DFT results

Within MACE-MPA-0 (machine-learned potential), Heusler AlRu2Ti in Fm-3m, no. 225 is found to have a volume of the conventional unit cell of 228.0 Å³, a number of formula units Z of 4 and a volume per atom of 14.25 Å³.
monoclinic Sc5YN6 in C2/m, no. 12 was studied in PET-OMat-S (machine-learned potential), where its volume of the conventional unit cell (Z = 2) equals 289.9 Å³ and its volume per atom equals 12.08 Å³.
tetragonal VHfO4 in P-421m, no. 113 was studied in PBE, where its volume of the conventional unit cell (12 atoms) equals 136.1 Å³ and its volume per atom equals 11.34 Å³.
trigonal ZrCo2Si6 in P-3m1, no. 164 was studied in PET-OMAD-S (machine-learned potential), where its volume of the conventional unit cell equals 129.1 Å³ and its number of formula units Z equals 1.
LuHOSe in P21/m was studied in MACE-MPA-0+D3(BJ) (machine-learned potential), where its volume of the conventional unit cell (Z = 2) equals 122.7 Å³.
tetragonal SnPd5Mg in P4/mmm, no. 123 was studied in PBEsol, where its volume of the conventional unit cell equals 115.9 Å³ and its number of atoms in the cell equals 7.
Within PBE, hcp Ru in P63/mmc is found to have a volume of the conventional unit cell (2 atoms) of 27.49 Å³.
double perovskite WCdBa2O6 was studied in r2SCAN, where its volume of the conventional unit cell (Z = 4) equals 584.8 Å³.